DFT results

With SevenNet-l3i5 (machine-learned potential), we obtain for tetragonal ZrNi2In5 [No. 139] a volume of the unit cell (16 atoms) of 307.7 Å³.
With PET-OMat-S (machine-learned potential), we obtain for hexagonal SmOs2 [No. 194] a volume of the unit cell (12 atoms) of 224.3 Å³.